With HSE06+SOC, we obtain for electron carriers in Sr₃SeS₂ (space group Immm, no. 71) a 600 K Seebeck coefficient when doped to 1e+18 carriers per cubic centimeter of -581 μV/K, a 600 K Seebeck coefficient when doped to 1e+19 carriers per cubic centimeter of -384 μV/K, a 600 K Seebeck coefficient when doped to 1e+20 carriers per cubic centimeter of -195 μV/K and a 600 K Seebeck coefficient when doped to 1e+21 carriers per cubic centimeter of -58 μV/K.
Calculations on Cs3AgSi4 (space group Pmmn) with r2SCAN shifted to the HSE06 gap yield a na(589 nm) of 2.96, a refractive index for 589 nm light polarised parallel to the b-axis of 3.01 and a c-axis refractive index at 589 nm of 3.70.
With PBEsol, we obtain for CaTiSeO₆ (space group P312, no. 149) a static εr of 15.0.
With HSE06+SOC, we obtain for electron carriers in LuB₂C₂ (space group P4/mbm, no. 127) a 300 K Seebeck coefficient when doped to 1e+18 carriers per cubic centimeter of -4 μV/K, a 300 K Seebeck coefficient when doped to 1e+19 carriers per cubic centimeter of -4 μV/K, a 300 K Seebeck coefficient when doped to 1e+20 carriers per cubic centimeter of -4 μV/K and a 300 K Seebeck coefficient when doped to 1e+21 carriers per cubic centimeter of -4 μV/K.